First-principles data

At the DFT-LDA level, Al5Zn (space group #10) shows a unit-cell volume (Z = 1) of 93.39 Å³ and a volume per atom of 15.57 Å³. At the GGA-PBE level, hexagonal vanadium diboride shows a unit cell volume of 23.66 Å³ and a number of atoms in the cell of 3. At the optB88-vdW level, Ir2Ta2La (space group #69) shows a unit-cell volume of 429.9 Å³ and a number of atoms in the cell of 20. At the PET-OMat-S+D3(BJ) (machine-learned potential) level, AuCsBr2 (space group #12) shows a conventional cell volume of 441.7 Å³ and a number of atoms in the cell of 8. At the rev-vdW-DF2 level, Ti2ZrN3 (space group #164) shows a unit cell volume of 62.39 Å³ and a number of formula units Z of 1. At the r²SCAN level, VMnO4 (space group #13) shows a cell volume V (Z = 2) of 113.3 Å³. According to MACE-MPA-0 (machine-learned potential), CaBi2HfO6 (space group R3) has a volume of the unit cell (hexagonal axes) of 461.0 Å³, a number of formula units Z of 3 and a volume per atom of 15.37 Å³. At the PET-OMat-S (machine-learned potential) level, Fe2LaCaC2 (space group #74) shows a unit cell volume of 412.2 Å³ and a number of formula units Z of 4. At the DFT-LDA level, In3GaO6 (space group #146) shows a cell volume V (hexagonal axes, 30 atoms) of 352.0 Å³. According to PBE+D3(BJ), HfTiBr6Cl2 (space group P2) has a conventional cell volume of 297.7 Å³ and a number of formula units Z of 1. At the DFT-LDA level, full-Heusler InCo2Fe shows a unit cell volume (16 atoms) of 197.1 Å³. At the GGA-PBEsol level, SnCu4N4 (space group #215) shows a volume of the conventional unit cell (Z = 1) of 106.7 Å³ and a volume per atom of 11.86 Å³. According to GGA-PBEsol, InB3PSb3 (space group #25) has a unit cell volume (8 atoms) of 161.0 Å³. At the CHGNet 0.3.0 (machine-learned potential) level, potassium tantalate (space group #221) shows a unit cell volume (5 atoms) of 65.38 Å³ and a volume per atom of 13.08 Å³. According to r2SCAN+rVV10, SrAcAsTe (space group P4/nmm) has a unit cell volume (Z = 2) of 278.2 Å³ and a volume per atom of 34.77 Å³. According to r²SCAN, Cd5Mg2STe6 (space group #160) has a unit cell volume (hexagonal axes) of 1396 Å³ and a number of atoms in the cell of 42. According to LAK, Mg3Si6As8 (space group #166) has a volume of the unit cell (hexagonal axes, 51 atoms) of 1243 Å³. According to r2SCAN+rVV10, BiAgMg (space group #216) has a unit cell volume (Z = 4) of 293.0 Å³. At the revPBE level, lead metasilicate (space group #13) shows a cell volume of 988.2 Å³, a number of formula units Z of 12 and a volume per atom of 16.47 Å³. According to GFN1-xTB (tight binding), SnSi3Ge4 (space group #121) has a volume of the conventional unit cell (32 atoms) of 768.8 Å³. According to PET-OMat-S (machine-learned potential), Zn2Pb2SSe3 (space group #6) has a conventional cell volume of 200.3 Å³ and a number of formula units Z of 1. According to r²SCAN, ThNa2N2 (space group #164) has a unit-cell volume of 78.95 Å³ and a number of atoms in the cell of 5. At the r²SCAN level, cesium auride (space group #225) shows a conventional cell volume of 384.7 Å³ and a number of atoms in the cell of 8. According to rev-vdW-DF2, brucite-type H2NiO2 has a unit cell volume (Z = 1) of 38.02 Å³ and a volume per atom of 7.605 Å³.